Computed values

## NiTiO3 [P1]
r2SCAN+U results
elastic constant (C45): 4.1 GPa
elastic constant (C46): -1.8 GPa
elastic constant (C56): 4.1 GPa

## Ca<sub>2</sub>Cu(PO<sub>4</sub>)<sub>2</sub> [P-1, triclinic]
r²SCAN results
elastic constant (C45): -5.9 GPa
elastic constant (C46): -3.4 GPa
elastic constant (C56): -8.6 GPa

## NaIO3 [Pnma]
r²SCAN results
elastic constant (C11): 68.4 GPa
elastic constant (C12): 17.4 GPa
elastic constant (C13): 16.7 GPa
elastic constant (C22): 43.9 GPa
elastic constant (C23): 30.2 GPa
elastic constant (C33): 73.7 GPa

## K<sub>4</sub>CoMo<sub>4</sub>O<sub>15</sub> [P-1, triclinic]
r2SCAN+U results
elastic constant (C11): 53.2 GPa
elastic constant (C12): 24.3 GPa
elastic constant (C13): 24.6 GPa
elastic constant (C22): 85.5 GPa
elastic constant (C23): 38.1 GPa
elastic constant (C33): 86.0 GPa

## ordered Na<sub>0.5</sub>Li<sub>1.5</sub>Ge [Pnma, orthorhombic]
r²SCAN results
elastic constant (C44): 31.4 GPa
elastic constant (C55): 16.6 GPa
elastic constant (C66): 17.4 GPa

## RbAuPo [Pmma]
r2SCAN+rVV10 results
elastic constant (C11): 37.2 GPa
elastic constant (C12): 11.3 GPa
elastic constant (C13): 20.2 GPa
elastic constant (C22): 26.6 GPa
elastic constant (C23): 7.9 GPa
elastic constant (C33): 32.1 GPa

## Cu<sub>2</sub>HgSiSeS<sub>3</sub> [Cm, monoclinic]
r²SCAN results
elastic constant (C11): 135 GPa
elastic constant (C12): 40.8 GPa
elastic constant (C13): 62.6 GPa
elastic constant (C22): 121 GPa
elastic constant (C23): 64.5 GPa
elastic constant (C33): 95.4 GPa

## La<sub>4</sub>SbAs<sub>2</sub>Se [P2/m, monoclinic]
r2SCAN+rVV10 results
elastic constant (C11): 120 GPa
elastic constant (C12): 36.0 GPa
elastic constant (C13): 50.3 GPa
elastic constant (C22): 119 GPa
elastic constant (C23): 50.4 GPa
elastic constant (C33): 105 GPa

## KCoPO4·H2O [Pc]
r2SCAN+U results
elastic constant (C11): 102 GPa
elastic constant (C12): 32.7 GPa
elastic constant (C13): 30.1 GPa
elastic constant (C22): 77.3 GPa
elastic constant (C23): 25.4 GPa
elastic constant (C33): 133 GPa

## Sr<sub>2</sub>Pd<sub>2</sub>Zn<sub>3</sub> [C2/m, monoclinic]
r²SCAN results
elastic constant (C44): 44.0 GPa
elastic constant (C55): 25.3 GPa
elastic constant (C66): 22.5 GPa
elastic constant (C15): -4.5 GPa
elastic constant (C25): 6.9 GPa
elastic constant (C35): 9.1 GPa

## Ca2Au2In3Al [Cm]
r²SCAN results
elastic constant (C46): -0.2 GPa

## Na2TlSbCl6 [R3]
r2SCAN+rVV10 results
elastic constant (C11): 26.8 GPa
elastic constant (C12): 19.7 GPa
elastic constant (C13): 16.5 GPa
elastic constant (C33): 24.9 GPa
elastic constant (C44): 8.3 GPa
elastic constant (C14): -1.1 GPa

## Cr2Ti2O7 [C2/m]
r2SCAN+U results
elastic constant (C46): 9.4 GPa

## Ti<sub>4</sub>Fe<sub>2</sub>As<sub>3</sub> [Amm2, orthorhombic]
r²SCAN results
elastic constant (C44): 85.3 GPa
elastic constant (C55): 104 GPa
elastic constant (C66): 103 GPa

## YBi<sub>3</sub>Cr<sub>4</sub>O<sub>12</sub> [Pm, monoclinic]
r2SCAN+U and HSE06 results
elastic constant (C44): 105 GPa
elastic constant (C55): 103 GPa
elastic constant (C66): 87.2 GPa
elastic constant (C15): 3.7 GPa
elastic constant (C25): -1.0 GPa
elastic constant (C35): -0.5 GPa

## Mg<sub>5</sub>ZrPd<sub>6</sub> [Immm, orthorhombic]
r²SCAN results
elastic constant (C44): 57.4 GPa
elastic constant (C55): 11.7 GPa
elastic constant (C66): 51.9 GPa

## Y6Pt13Ga4 [Im-3m]
r²SCAN results
elastic constant (C11): 212 GPa
elastic constant (C12): 132 GPa
elastic constant (C44): 76.5 GPa

## Ta5NbC6 [C2/m]
r²SCAN results
elastic constant (C11): 625 GPa
elastic constant (C12): 172 GPa
elastic constant (C13): 209 GPa
elastic constant (C22): 629 GPa
elastic constant (C23): 206 GPa
elastic constant (C33): 590 GPa

## Zr2Ni3PdIn2 [P-4m2]
r²SCAN results
elastic constant (C11): 229 GPa
elastic constant (C12): 98.6 GPa
elastic constant (C13): 132 GPa
elastic constant (C33): 195 GPa
elastic constant (C44): 65.3 GPa
elastic constant (C66): 36.3 GPa

## Ca<sub>2</sub>Mg [I4/mmm, tetragonal]
r²SCAN results
elastic constant (C11): 35.5 GPa
elastic constant (C12): 13.2 GPa
elastic constant (C13): 20.0 GPa
elastic constant (C33): 28.4 GPa
elastic constant (C44): 23.2 GPa
elastic constant (C66): 19.0 GPa

## Fe2Co3Ni [Cmmm]
r²SCAN results
elastic constant (C11): 366 GPa
elastic constant (C12): 73.3 GPa
elastic constant (C13): 172 GPa
elastic constant (C22): 361 GPa
elastic constant (C23): 164 GPa
elastic constant (C33): 271 GPa

## Bi<sub>6</sub>Ti<sub>3</sub>WO<sub>18</sub> [P1, triclinic]
r²SCAN results
elastic constant (C44): 51.4 GPa
elastic constant (C55): 65.0 GPa
elastic constant (C66): 44.7 GPa
elastic constant (C14): -4.5 GPa
elastic constant (C15): 1.9 GPa
elastic constant (C16): 2.7 GPa

## MgAg<sub>6</sub>Al [P-6m2, hexagonal]
r²SCAN results
elastic constant (C11): 139 GPa
elastic constant (C12): 97.9 GPa
elastic constant (C13): 63.6 GPa
elastic constant (C33): 167 GPa
elastic constant (C44): 18.2 GPa

## V<sub>11</sub>Co [Immm, orthorhombic]
r²SCAN results
elastic constant (C11): 259 GPa
elastic constant (C12): 120 GPa
elastic constant (C13): 192 GPa
elastic constant (C22): 298 GPa
elastic constant (C23): 138 GPa
elastic constant (C33): 236 GPa

## Pt<sub>5</sub>Te<sub>4</sub> [P2<sub>1</sub>/c, monoclinic]
r²SCAN results
elastic constant (C44): 47.7 GPa
elastic constant (C55): 32.2 GPa
elastic constant (C66): 73.8 GPa
elastic constant (C15): 2.1 GPa
elastic constant (C25): 3.2 GPa
elastic constant (C35): -1.1 GPa

## La<sub>2</sub>CuIn [P4/mmm, tetragonal]
r²SCAN results
elastic constant (C11): 69.8 GPa
elastic constant (C12): 38.7 GPa
elastic constant (C13): 45.3 GPa
elastic constant (C33): 66.9 GPa
elastic constant (C44): 27.2 GPa
elastic constant (C66): 26.6 GPa

## NdMnPO [P4/nmm]
r²SCAN results
elastic constant (C11): 178 GPa
elastic constant (C12): 43.2 GPa
elastic constant (C13): 48.2 GPa
elastic constant (C33): 110 GPa
elastic constant (C44): 33.9 GPa
elastic constant (C66): 63.1 GPa

## C10H12CdN4O4 [P-1]
r2SCAN+rVV10 results
elastic constant (C44): 8.9 GPa
elastic constant (C55): 10.9 GPa
elastic constant (C66): 8.7 GPa
elastic constant (C14): -0.6 GPa
elastic constant (C15): -3.1 GPa
elastic constant (C16): 2.0 GPa

## Ti<sub>3</sub>V<sub>2</sub>B<sub>6</sub> [Cmmm, orthorhombic]
r²SCAN results
elastic constant (C44): 221 GPa
elastic constant (C55): 267 GPa
elastic constant (C66): 224 GPa

## Co<sub>3</sub>Nb(PO<sub>4</sub>)<sub>4</sub> [Pm, monoclinic]
r2SCAN+U results
elastic constant (C11): 112 GPa
elastic constant (C12): 3.9 GPa
elastic constant (C13): 41.4 GPa
elastic constant (C22): 134 GPa
elastic constant (C23): 6.1 GPa
elastic constant (C33): 126 GPa

## NiIr<sub>3</sub> [Pmmm, orthorhombic]
r²SCAN results
elastic constant (C44): 202 GPa
elastic constant (C55): 124 GPa
elastic constant (C66): 252 GPa

## Mn<sub>2</sub>CuZn<sub>6</sub> [P6/mmm, hexagonal]
r²SCAN results
elastic constant (C11): 193 GPa
elastic constant (C12): 89.0 GPa
elastic constant (C13): 42.8 GPa
elastic constant (C33): 181 GPa
elastic constant (C44): 41.2 GPa